Calculated properties

[PBEsol] hexagonal Laves phase Re2Lu(10-10), slab thickness = 13.8 Å: specific surface energy = 2.57 J/m²
[r2SCAN] monoclinic uranyl molybdate (UMoO6) in P2_1/c, (110) face: specific surface energy = 0.31 J/m²
[HSE12] monoclinic TaSnO3(100) in C2, slab thickness = 5.2 Å (remark: doubtful: it includes the strain energy of another functional's geometry): specific surface energy = 0.62 J/m²
[r2SCAN] rhombohedral Ga3O3N(11-20) in R-3m: specific surface energy = 1.77 J/m²
[r2SCAN] hexagonal SnZnTb(10-10) in P6_3/mmc, outermost layer 0.5 Tb (out of 2 Tb), subsurface Zn (out of ZnSn), Sn (out of ZnSn), 1.5 Tb (out of 2 Tb) and ZnSn: specific surface energy = 1.43 J/m²
[r2SCAN] orthorhombic ordered CdSe0.75S0.25(230) in Pmn2_1: specific surface energy = 0.35 J/m²
[r2SCAN] CaMg3Bi3 in R3c, (13-41) surface: specific surface energy = 0.48 J/m²
[r2SCAN] tetragonal HfLa4As5(100) in I4, slab thickness = 14.1 Å: specific surface energy = 0.92 J/m²
[LDA] tetragonal SnAu8(001) in I4/mmm, slab thickness = 6.1 Å (remark: doubtful: it includes the strain energy of another functional's geometry): specific surface energy = 1.60 J/m²
[r2SCAN] orthorhombic KGe2N3(010) in Cmc2_1: specific surface energy = 1.14 J/m²
[r2SCAN+rVV10] orthorhombic BaP4Te2(101) in Pnma (remark: may be polar): specific surface energy = 0.50 J/m²
[r2SCAN+rVV10] orthorhombic ordered Mg0.25Cd0.75Te(010) in Amm2, outermost layer a half layer of Cd2Te2, subsurface MgCdTe2: specific surface energy = 0.47 J/m²
[PET-OMat-S (machine-learned potential)] trigonal Ca2BaBr6(11-20) in P-31m, slab thickness = 3.7 Å: specific surface energy = 0.19 J/m²
[r2SCAN] Ir5In2Sn5 in I4mm, (312) surface: specific surface energy = 1.28 J/m²
[r2SCAN] HoWO4Br in P-1, (001) surface: specific surface energy = 0.38 J/m²
[PBEsol] tetragonal GaAg2BaGe(100) in P4/nmm, slab thickness = 9.1 Å: specific surface energy = 0.86 J/m²